When Ti4Ir3Zn in Fmmm is calculated with DFT (r2SCAN) (remark: metallic, and in good metals electrons carry most of the heat), the bulk over shear modulus is 3.05, the longitudinal sound speed is 5.06 km/s, the transverse sound speed is 2.42 km/s, the mean sound speed is 2.72 km/s, the Debye temperature is 329 K and the minimum lattice thermal conductivity is 0.91 W/(m K).

When In in place of Si at the interface of NiSi2(110) on Si(110) (1.59×10¹⁴ per cm²) is calculated with DFT (r2SCAN) (remark: an idealized interface; this method failed its lab check), the energy relative to the main interface site (in place of Si, in the interior of Si) is 1.03 eV, the energy relative to the main interface site (in place of Si, in the fifth atomic layer of Si) is 0.93 eV, the energy relative to the main interface site (in place of Si, in the third atomic layer of Si) is 0.76 eV, the energy relative to the main interface site (in place of Si, in the first atomic layer of Si) is 0.02 eV, the energy relative to the main interface site (in place of Si, in the first atomic layer of NiSi2) is 0.00 eV and the energy relative to the main interface site (in place of Si, in the second atomic layer of NiSi2) is 0.38 eV.

When Al on Mg's site in MgZn2O3 in Imm2 (in the growth that favours it most) is calculated with r2SCAN with HSE06 band edges, the formation energy with Fermi level in mid gap is -1.08 eV.

When tetragonal Sr3CaF8 in #139 is calculated with DFT (r2SCAN), the strongest infrared line is 228 cm-1, the strongest infrared line's intensity is 1315 km/mol, the total infrared intensity is 2727 km/mol and the highest polar longitudinal frequency is 409 cm-1.

We ran mBJ on Ag2Bi2ZrO4Se2 in I4/mmm (-1.5% biaxial strain in the (001) plane) and found that its calculated smallest direct gap is 1.863 eV.

When RbTlIrF6 in P-31c is calculated with DFT (r2SCAN), the electrons per atom (filled shells, Ir 5d) is 6.5, the band centre from the valence band top (filled shells, Ir 5d) is -3.24 eV, the electrons per atom (filled shells, F 2p) is 5.6 and the band centre from the valence band top (filled shells, F 2p) is -4.53 eV.

We ran r2SCAN with spin–orbit coupling on holes in Ca2HfSnO6 in P21/c and found that its Seebeck coefficient at 300 K (doping 1e+18 per cm³) is 778 μV/K, its Seebeck coefficient at 300 K (doping 1e+19 per cm³) is 580 μV/K, its Seebeck coefficient at 300 K (doping 1e+20 per cm³) is 382 μV/K and its Seebeck coefficient at 300 K (doping 1e+21 per cm³) is 193 μV/K.

When orthorhombic LiCe2N3 in #71 is calculated with DFT (r2SCAN), the r2SCAN gap without the coupling is 1.22 eV.

We ran r2SCAN+rVV10 on Cs2TlScBr6 in R-3 and found that its mean Bader basin volume (Cs) is 41.7 Å³, its mean Bader basin volume (Tl) is 30.5 Å³, its mean Bader basin volume (Sc) is 10.3 Å³ and its mean Bader basin volume (Br) is 41.1 Å³.

We ran r2SCAN+rVV10 on rhombohedral KPrS2 in #166 and found that its rms displacement along one axis at 298 K (K) is 0.123 Å, its rms displacement along one axis at 298 K (Pr) is 0.089 Å and its rms displacement along one axis at 298 K (S) is 0.096 Å.

We ran DFT (r2SCAN) on monoclinic LiInP2O7 (lithium indium diphosphate) in #4 and found that its hydrostatic bulk modulus is 52.8 GPa.

We ran HSE06 with spin–orbit coupling on Al0.8125Ga0.1875As/In0.0625Al0.9375As on AlAs0.5625P0.4375(001) and found that its electron barrier from the first layer into the second is -0.081 eV, its hole barrier from the first layer into the second is 0.039 eV, its calculated first layer's gap is 1.849 eV and its calculated second layer's gap is 1.808 eV.

When orthorhombic SrTeO4 (strontium tellurate) in #60 is calculated with DFT (r2SCAN), the energy above hull is 0.0 meV/atom, the cohesive energy is 4.53 eV/atom, the density is 5.01 g/cm³ and the formation energy with spin-orbit coupling is -1.951 eV/atom.

We ran DFT (r2SCAN) on rhombohedral Ti3Bi2 in #166 and found that its field gradient Vzz (Ti) is -5.05 ×10²¹ V/m², its field gradient's asymmetry (Ti) is 0.07, its quadrupole coupling size (Ti) is 30.2 MHz and its highest NQR line (Ti) is 6.46 MHz.

When HgMg3S2Te2 in P3m1 is calculated with DFT (r2SCAN), the energy of formation is -1.02 eV/atom.

When triclinic CuZnP2O7 in #2 (at 600 K) is calculated with DFT (r2SCAN), the frequency below which heat is carried in 100 nm grains (50%) is 70 cm-1 and the frequency below which heat is carried in 100 nm grains (90%) is 287 cm-1.